ordered Ge0.875Si0.125 (P-43m) was studied in PBEsol on HSE06 bands with spin–orbit coupling, where its electron mobility at 300 K (mean over directions) equals 8824 cm²/(V s) and its hole mobility at 300 K (mean over directions) equals 1791 cm²/(V s).